Computed values

r²SCAN+rVV10 predicts that TlCeP2Se6 [P21/c, monoclinic] has an electric field gradient (EFG) Vzz at thallium nuclei of 6.30 ×10²¹ V/m² and an electric field gradient asymmetry η at the thallium nucleus of 0.36.

r²SCAN+rVV10 predicts that NaPH2Se2 [C2/m, monoclinic] has an electric field gradient (EFG) Vzz at sodium nuclei of 0.72 ×10²¹ V/m², an electric field gradient asymmetry η at the sodium nucleus of 0.51, an unsigned quadrupole coupling constant (QCC) of Na of 1.81 MHz, a frequency of the uppermost Na NQR line of 0.944 MHz, an electric field gradient (EFG) Vzz at phosphorus nuclei of 1.24 ×10²¹ V/m² and an electric field gradient asymmetry η at the phosphorus nucleus of 0.35.

DFT-r2SCAN gives Sr5Pd2In [I4/mcm] an electric field gradient (EFG) Vzz at palladium nuclei of -6.82 ×10²¹ V/m², an electric field gradient asymmetry η at the palladium nucleus of 0.06, an unsigned quadrupole coupling constant (QCC) of Pd of 109 MHz, a frequency of the uppermost Pd NQR line of 32.6 MHz, an electric field gradient (EFG) Vzz at indium nuclei of -0.33 ×10²¹ V/m² and an electric field gradient asymmetry η at the indium nucleus of 0.00.

r²SCAN+rVV10 gives C12H14CuN4O4 [P21, monoclinic] an electric field gradient (EFG) Vzz at copper nuclei of 4.26 ×10²¹ V/m², an electric field gradient asymmetry η at the copper nucleus of 0.97, an unsigned quadrupole coupling constant (QCC) of Cu of 22.7 MHz and a frequency of the uppermost Cu NQR line of 13.0 MHz.

DFT-r2SCAN gives Sc3MgAg4 [P4/mmm] an electric field gradient (EFG) Vzz at magnesium nuclei of -0.40 ×10²¹ V/m², an electric field gradient asymmetry η at the magnesium nucleus of 0.00, an unsigned quadrupole coupling constant (QCC) of Mg of 1.94 MHz and a frequency of the uppermost Mg NQR line of 0.583 MHz.

DFT-r2SCAN predicts that NaAgSiF6 [P312, trigonal] has an electric field gradient (EFG) Vzz at sodium nuclei of 0.27 ×10²¹ V/m², an electric field gradient asymmetry η at the sodium nucleus of 0.00, an unsigned quadrupole coupling constant (QCC) of Na of 0.671 MHz, a frequency of the uppermost Na NQR line of 0.336 MHz, an electric field gradient (EFG) Vzz at silver nuclei of 7.35 ×10²¹ V/m² and an electric field gradient asymmetry η at the silver nucleus of 0.00.

r²SCAN+rVV10 gives C4H12Cl4N2Pt [Cmce, orthorhombic] an electric field gradient (EFG) Vzz at chlorine nuclei of 19.7 ×10²¹ V/m², an electric field gradient asymmetry η at the chlorine nucleus of 0.11, an unsigned quadrupole coupling constant (QCC) of Cl of 38.9 MHz and a frequency of the uppermost Cl NQR line of 19.5 MHz.

r²SCAN+U predicts that AcScNpO6 [P-31c, trigonal] has an electric field gradient (EFG) Vzz at scandium nuclei of 1.52 ×10²¹ V/m², an electric field gradient asymmetry η at the scandium nucleus of 0.00, an unsigned quadrupole coupling constant (QCC) of Sc of 8.09 MHz, a frequency of the uppermost Sc NQR line of 1.73 MHz, an electric field gradient (EFG) Vzz at actinium nuclei of -8.56 ×10²¹ V/m² and an electric field gradient asymmetry η at the actinium nucleus of 0.00.

r²SCAN+rVV10 gives C4H8ClN5 [P-1, triclinic] an electric field gradient (EFG) Vzz at chlorine nuclei of 3.43 ×10²¹ V/m², an electric field gradient asymmetry η at the chlorine nucleus of 0.54, an unsigned quadrupole coupling constant (QCC) of Cl of 6.77 MHz and a frequency of the uppermost Cl NQR line of 3.55 MHz.

DFT-r2SCAN predicts that La5Al [Cmmm] has an electric field gradient (EFG) Vzz at aluminum nuclei of -0.80 ×10²¹ V/m², an electric field gradient asymmetry η at the aluminum nucleus of 0.39, an unsigned quadrupole coupling constant (QCC) of Al of 2.83 MHz and a frequency of the uppermost Al NQR line of 0.824 MHz.

DFT-r2SCAN gives CaGeF6 [Fm-3m, cubic] an electric field gradient (EFG) Vzz at calcium nuclei of 0.00 ×10²¹ V/m², an electric field gradient (EFG) Vzz at germanium nuclei of 0.00 ×10²¹ V/m², an electric field gradient (EFG) Vzz at fluorine nuclei of 14.6 ×10²¹ V/m² and an electric field gradient asymmetry η at the fluorine nucleus of 0.00.

DFT-r2SCAN predicts that Ti6Ni5Ga [P-1, triclinic] has an electric field gradient (EFG) Vzz at gallium nuclei of -3.29 ×10²¹ V/m², an electric field gradient asymmetry η at the gallium nucleus of 0.54, an unsigned quadrupole coupling constant (QCC) of Ga of 13.6 MHz and a frequency of the uppermost Ga NQR line of 7.11 MHz.

r²SCAN+rVV10 gives C10H6CrO5 [P-1, triclinic] an electric field gradient (EFG) Vzz at chromium nuclei of 2.60 ×10²¹ V/m², an electric field gradient asymmetry η at the chromium nucleus of 0.36, an unsigned quadrupole coupling constant (QCC) of Cr of 9.42 MHz and a frequency of the uppermost Cr NQR line of 4.81 MHz.

DFT-r2SCAN gives Rb2Li3F5 [Ibam, orthorhombic] an electric field gradient (EFG) Vzz at rubidium nuclei of 1.78 ×10²¹ V/m², an electric field gradient asymmetry η at the rubidium nucleus of 0.54, an unsigned quadrupole coupling constant (QCC) of Rb of 5.76 MHz and a frequency of the uppermost Rb NQR line of 3.02 MHz.

r²SCAN+rVV10 predicts that RbTlCu2Se2 [Cmcm, orthorhombic] has an electric field gradient (EFG) Vzz at rubidium nuclei of 2.80 ×10²¹ V/m², an electric field gradient asymmetry η at the rubidium nucleus of 0.53, an unsigned quadrupole coupling constant (QCC) of Rb of 9.03 MHz, a frequency of the uppermost Rb NQR line of 4.72 MHz, an electric field gradient (EFG) Vzz at thallium nuclei of 10.1 ×10²¹ V/m² and an electric field gradient asymmetry η at the thallium nucleus of 0.83.

DFT-r2SCAN gives Y2NbC2 [C2/c, monoclinic] an electric field gradient (EFG) Vzz at niobium nuclei of -10.2 ×10²¹ V/m², an electric field gradient asymmetry η at the niobium nucleus of 0.51, an unsigned quadrupole coupling constant (QCC) of Nb of 79.0 MHz, a frequency of the uppermost Nb NQR line of 12.9 MHz, an electric field gradient (EFG) Vzz at carbon nuclei of 1.04 ×10²¹ V/m² and an electric field gradient asymmetry η at the carbon nucleus of 0.69.

r²SCAN+rVV10 predicts that K2Ge3Br8 [C2/m, monoclinic] has an electric field gradient (EFG) Vzz at potassium nuclei of -1.27 ×10²¹ V/m², an electric field gradient asymmetry η at the potassium nucleus of 0.05, an unsigned quadrupole coupling constant (QCC) of K of 1.85 MHz and a frequency of the uppermost K NQR line of 0.925 MHz.

DFT-r2SCAN gives TlH6As3O11 [C2/m, monoclinic] an electric field gradient (EFG) Vzz at thallium nuclei of -10.6 ×10²¹ V/m² and an electric field gradient asymmetry η at the thallium nucleus of 0.92.

DFT-r2SCAN predicts that CaLa5Ga6 [Cmmm] has an electric field gradient (EFG) Vzz at calcium nuclei of -0.39 ×10²¹ V/m², an electric field gradient asymmetry η at the calcium nucleus of 0.67, an unsigned quadrupole coupling constant (QCC) of Ca of 0.387 MHz and a frequency of the uppermost Ca NQR line of 0.079 MHz.

r²SCAN+rVV10 predicts that C4O2SCl4 [C2/c] has an electric field gradient (EFG) Vzz at sulfur nuclei of 1.07 ×10²¹ V/m², an electric field gradient asymmetry η at the sulfur nucleus of 0.79, an unsigned quadrupole coupling constant (QCC) of S of 1.80 MHz and a frequency of the uppermost S NQR line of 0.990 MHz.

DFT-r2SCAN predicts that YTi2Nb [P4/mmm, tetragonal] has an electric field gradient (EFG) Vzz at niobium nuclei of 7.22 ×10²¹ V/m², an electric field gradient asymmetry η at the niobium nucleus of 0.00, an unsigned quadrupole coupling constant (QCC) of Nb of 55.9 MHz and a frequency of the uppermost Nb NQR line of 9.31 MHz.

DFT-r2SCAN gives Hf2ZnIn [P4/mmm] an electric field gradient (EFG) Vzz at hafnium nuclei of 9.24 ×10²¹ V/m², an electric field gradient asymmetry η at the hafnium nucleus of 0.00, an unsigned quadrupole coupling constant (QCC) of Hf of 753 MHz, a frequency of the uppermost Hf NQR line of 161 MHz, an electric field gradient (EFG) Vzz at zinc nuclei of -4.78 ×10²¹ V/m² and an electric field gradient asymmetry η at the zinc nucleus of 0.00.

DFT-r2SCAN predicts that La2Pd3AgSn4 [P-4m2, tetragonal] has an electric field gradient (EFG) Vzz at lanthanum nuclei of 4.59 ×10²¹ V/m², an electric field gradient asymmetry η at the lanthanum nucleus of 0.28, an unsigned quadrupole coupling constant (QCC) of La of 22.9 MHz, a frequency of the uppermost La NQR line of 4.86 MHz, an electric field gradient (EFG) Vzz at silver nuclei of -1.59 ×10²¹ V/m² and an electric field gradient asymmetry η at the silver nucleus of 0.00.

r²SCAN+rVV10 gives RbMg4Bi2As [P4/mmm, tetragonal] an electric field gradient (EFG) Vzz at arsenic nuclei of -3.19 ×10²¹ V/m², an electric field gradient asymmetry η at the arsenic nucleus of 0.00, an unsigned quadrupole coupling constant (QCC) of As of 24.0 MHz and a frequency of the uppermost As NQR line of 12.0 MHz.